Computed values

## RhPt in P4/mmm
vdW-DF-cx results
wavenumber of the lowest-lying optical phonon at the Brillouin zone centre (negative if imaginary): 162.8 1/cm

## CaWO4 in I41/a
vdW-DF-cx results
wavenumber of the lowest-lying optical phonon at the Brillouin zone centre (negative if imaginary): 75.35 1/cm

## TiWRhAl₃ in Amm2
PBEsol results
wavenumber of the lowest-lying optical phonon at the Brillouin zone centre (negative if imaginary): 134.5 1/cm

## TiNbMoCu in F-43m, -1% biaxial strain in the (001) plane
HSEsol results
wavenumber of the lowest-lying optical phonon at the Brillouin zone centre (negative if imaginary): 175.9 1/cm

## CdB₂SiO₆ in R3̄
PBEsol results
wavenumber of the lowest-lying optical phonon at the Brillouin zone centre (negative if imaginary): 148.3 1/cm
direction-averaged optical dielectric constant: 3.538
zero-frequency electronic refractive index (directional average): 1.881
birefringence Δn (n_e − n_o): -0.098

## NiAs-type PtSn in P63/mmc, +0.75% biaxial strain in the (0001) plane
r2SCAN results
wavenumber of the lowest-lying optical phonon at the Brillouin zone centre (negative if imaginary): 69.91 1/cm

## AgPbF6 in P-1, on the lattice of AgSnF6
HSE06 results
wavenumber of the lowest-lying optical phonon at the Brillouin zone centre (negative if imaginary): 62.47 1/cm

## Ca4PCl5 in C2/m, +2% uniaxial strain along [100]
r2SCAN results
wavenumber of the lowest-lying optical phonon at the Brillouin zone centre (negative if imaginary): 58.83 1/cm
direction-averaged optical dielectric constant: 3.285
zero-frequency electronic refractive index (directional average): 1.813

## SrAuSi in P-6m2
PBEsol results
wavenumber of the lowest-lying optical phonon at the Brillouin zone centre (negative if imaginary): 98.62 1/cm
phonon-limited basal-plane resistivity at 300 K: 16.98 μΩ-cm
c-axis ρ_e-ph at 300 K: 91.44 μΩ-cm
λ_e-ph: 0.470
electronic mean free path at T = 300 K: 6.365 nm

## In3Ga2AlAs6 in P3m1
PET-MAD-S 1.6 (machine-learned potential) results
wavenumber of the lowest-lying optical phonon at the Brillouin zone centre (negative if imaginary): 32.05 1/cm
average κ_L at 300 K: 15.34 W/m-K
lattice contribution to the thermal conductivity normal to the c axis at 300 K: 17.29 W/m-K
lattice thermal conductivity parallel to c (300 K): 11.44 W/m-K
mean κ_lat of the monoisotopic crystal at T = 300 K: 15.45 W/m-K

## Sc₂CuIn in P4/mmm
PBEsol results
wavenumber of the lowest-lying optical phonon at the Brillouin zone centre (negative if imaginary): 108.2 1/cm

## MgVN₂ in P6₃/mmc
PET-OMat-S (machine-learned potential) results
wavenumber of the lowest-lying optical phonon at the Brillouin zone centre (negative if imaginary): 139.9 1/cm